When CuAl₂Ta (P4/mmm) is calculated with DFT-LDA, the lowest zone-center optical phonon frequency (negative if imaginary) is 141.1 cm^-1.
We ran HSE on Cd₃Ni₂ (P-3m1) and found that its lowest zone-center optical phonon frequency (negative if imaginary) is 93.12 cm^-1.
We ran MACE-MPA-0 (machine-learned potential) on Rb6OTe2 (Fm-3m) and found that its lowest zone-center optical phonon frequency (negative if imaginary) is -28.49 cm^-1.
We ran HSE on AgCa (Cmcm) and found that its lowest zone-center optical phonon frequency (negative if imaginary) is 74.93 cm^-1.
When ThOsH6 (R-3m) (at 2 GPa) is calculated with r²SCAN, the lowest zone-center optical phonon frequency (negative if imaginary) is 68.63 cm^-1, the mean clamped-ion dielectric constant is 8.268, the polarization-averaged long-wavelength refractive index is 2.875 and the birefringence Δn (n_e − n_o) is 0.080.
We ran Stillinger-Weber (force field) on CdZn3Hg2S5Se (Cm) (+2.4% biaxial strain in the (001) plane) and found that its lowest zone-center optical phonon frequency (negative if imaginary) is 51.19 cm^-1.
We ran HISS+SOC on K2GaScO4 (P2/m) and found that its lowest zone-center optical phonon frequency (negative if imaginary) is 121.6 cm^-1.
We ran r²SCAN on CoPtO₂ delafossite (+2.4% biaxial strain parallel to (0001)) and found that its lowest zone-center optical phonon frequency (negative if imaginary) is 162.3 cm^-1.
When LuBaO₆Cl (P312) is calculated with r2SCAN+D4, the lowest zone-center optical phonon frequency (negative if imaginary) is -50.53 cm^-1, the mean clamped-ion dielectric constant is 3.545 and the polarization-averaged long-wavelength refractive index is 1.883.
When CdLiSeCl (R3m) is calculated with PET-OMAD-S (machine-learned potential), the lowest zone-center optical phonon frequency (negative if imaginary) is 45.96 cm^-1, the average κ_L at 300 K is 2.686 W/mK, the in-plane (⊥ c) lattice thermal conductivity at 300 K is 3.012 W/mK, the c-axis component of the lattice thermal conductivity tensor at 300 K is 2.034 W/mK and the direction-averaged lattice contribution to the thermal conductivity at 300 K with every element isotopically pure is 2.715 W/mK.
When BiRhTi (F-43m) is calculated with HSE, the lowest zone-center optical phonon frequency (negative if imaginary) is 185.0 cm^-1.
When ordered Mg₀.₅Zn₀.₅O (R3m) (-4.5% uniaxial deformation along [11-20]) is calculated with GGA-PBEsol, the lowest zone-center optical phonon frequency (negative if imaginary) is 97.81 cm^-1, the average κ_L at 300 K is 39.79 W/mK, the in-plane (⊥ c) lattice thermal conductivity at 300 K is 45.18 W/mK, the c-axis component of the lattice thermal conductivity tensor at 300 K is 29.02 W/mK and the direction-averaged lattice contribution to the thermal conductivity at 300 K with every element isotopically pure is 43.16 W/mK.
We ran r²SCAN on PtFe₇ (Im-3m) (at the lattice parameters of Fe₇Ni) and found that its lowest zone-center optical phonon frequency (negative if imaginary) is 143.3 cm^-1.
When Cd3ZnSe2Te2 (Amm2) is calculated with DFT-LDA, the lowest zone-center optical phonon frequency (negative if imaginary) is 29.41 cm^-1.
When Ga₂NiPd (P4/mmm) is calculated with GGA-PBEsol, the lowest zone-center optical phonon frequency (negative if imaginary) is 91.83 cm^-1, the e-ph resistivity at 300 K (I ∥ ab) is 23.24 μΩ-cm, the phonon-limited resistivity along the c axis at 300 K is 26.21 μΩ-cm, the electron-phonon interaction constant lambda is 0.846 and the average distance an electron travels between collisions at 300 K is 3.703 nm.
We ran r²SCAN on Mg2TiO4 (C2/m) and found that its lowest zone-center optical phonon frequency (negative if imaginary) is -180.8 cm^-1, its mean clamped-ion dielectric constant is 3.854 and its polarization-averaged long-wavelength refractive index is 1.963. When Mg2TiO4 (cubic, Fd-3m) is measured, the refractive index is 1.959 (at 589 nm).
We ran PET-MAD-S 1.6 (machine-learned potential) on Al₃GaBSb₅ (R3m) and found that its lowest zone-center optical phonon frequency (negative if imaginary) is 37.69 cm^-1.
We ran HSE on ordered BeS₀.₅Se₀.₅ (P-4m2) (at 4.5 GPa) and found that its lowest zone-center optical phonon frequency (negative if imaginary) is 191.6 cm^-1.
When Ga₃AlRb₄Si₂Ge₂ (Imm2) (+0.8% uniaxial deformation along [001]) is calculated with r²SCAN, the lowest zone-center optical phonon frequency (negative if imaginary) is 46.34 cm^-1.
When V3Al4 (Immm) is calculated with PET-OMAD-S (machine-learned potential), the lowest zone-center optical phonon frequency (negative if imaginary) is -91.99 cm^-1.
We ran PET-OMat-S (machine-learned potential) on Al₃Zr₃Si₂C₄ (P-3m1) and found that its lowest zone-center optical phonon frequency (negative if imaginary) is 27.51 cm^-1.
When RuIrCaSi₂ (I-4m2) (at the lattice parameters of CaIrRuGe₂) is calculated with GGA-PBEsol, the lowest zone-center optical phonon frequency (negative if imaginary) is 146.2 cm^-1.
We ran GGA-PBEsol on zinc tin antimonide (I-42d) (-3% uniaxial deformation along [110]) and found that its lowest zone-center optical phonon frequency (negative if imaginary) is 41.63 cm^-1.
We ran HSE on MgPdYGe₂ (I-4m2) and found that its lowest zone-center optical phonon frequency (negative if imaginary) is 91.27 cm^-1.